{"formula": "WIr", "sg": "No. 65", "xc": "PBEsol", "volume of the unit cell (8 atoms) [Å³]": 119.0}
{"formula": "L21 MnCu2Al", "xc": "r²SCAN", "volume of the unit cell (16 atoms) [Å³]": 206.4}
{"formula": "Sc2CoGaSe", "sg": "No. 129", "xc": "r²SCAN", "volume of the unit cell (Z = 2) [Å³]": 180.7}
{"formula": "MgZrSe2", "sg": "No. 194", "xc": "vdW-DF2", "volume of the unit cell (8 atoms) [Å³]": 178.9}
{"formula": "Pb2Pd3As", "sg": "R-3m", "xc": "PBE", "volume of the unit cell (hexagonal axes, Z = 3) [Å³]": 359.0}
{"formula": "Ta6SeS", "sg": "No. 200", "xc": "OFR2", "volume of the unit cell (8 atoms) [Å³]": 133.1}
{"formula": "ScMnPd2", "sg": "No. 225", "xc": "r²SCAN", "volume of the unit cell [Å³]": 262.7, "number of formula units Z": 4}
{"formula": "MoWCo3", "sg": "No. 9", "xc": "EAM (force field)", "volume of the unit cell [Å³]": 256.4, "number of atoms in the cell": 20, "volume per atom [Å³]": 12.82}